Computed values

Task: estimate the DFT-LDA result for B₆Dy₂Ni₃ (Cmmm) (compare: mixture) (remark: 4f levels left out).
Answer: volume in the local-density approximation 9.97 Å3/atom and E_form calculated within the LDA -0.632 eV per atom